According to r2SCAN+rVV10, Ba6Pt2Cu (C2/m, no. 12) has an EFG tensor eigenvalue Vzz for Cu of -0.83 ×10²¹ V/m², a ηQ(Cu) of 0.78, an absolute value of the nuclear quadrupole coupling constant of copper of 4.42 MHz and a highest zero-field quadrupole resonance frequency of the Cu nuclei of 2.42 MHz. According to r2SCAN meta-GGA, Ti2PtAgAl2 (P-6m2, no. 187) has an EFG tensor eigenvalue Vzz for Ti of -6.06 ×10²¹ V/m², a ηQ(Ti) of 0.00, an absolute value of the nuclear quadrupole coupling constant of titanium of 36.2 MHz, a highest zero-field quadrupole resonance frequency of the Ti nuclei of 7.75 MHz, an EFG tensor eigenvalue Vzz for Ag of 9.18 ×10²¹ V/m² and a ηQ(Ag) of 0.00. At the r2SCAN+rVV10 level, Na2CdGeS4 (I-4, no. 82) shows an EFG tensor eigenvalue Vzz for Cd of 6.09 ×10²¹ V/m², a ηQ(Cd) of 0.01, an EFG tensor eigenvalue Vzz for Ge of 3.15 ×10²¹ V/m², a ηQ(Ge) of 0.00, an absolute value of the nuclear quadrupole coupling constant of germanium of 14.9 MHz and a highest zero-field quadrupole resonance frequency of the Ge nuclei of 2.49 MHz. At the r2SCAN meta-GGA level, CaBiO3 (C2/m, no. 12) shows an EFG tensor eigenvalue Vzz for Ca of -2.73 ×10²¹ V/m², a ηQ(Ca) of 0.79, an absolute value of the nuclear quadrupole coupling constant of calcium of 2.70 MHz and a highest zero-field quadrupole resonance frequency of the Ca nuclei of 0.539 MHz.